Compound & Space group & Theory & Elastic constant C$_{44}$ [GPa] & Elastic constant C$_{55}$ [GPa] & Elastic constant C$_{66}$ [GPa] & Elastic constant C$_{15}$ [GPa] & Elastic constant C$_{25}$ [GPa] & Elastic constant C$_{35}$ [GPa] \\
\hline
La-Ir-Pd-Sn compound LaIrPdSn$_{2}$ & P2$_{1}$/m & r2SCAN & 12.0 & 21.3 & 11.4 & 10.0 & -6.1 & -7.3 \\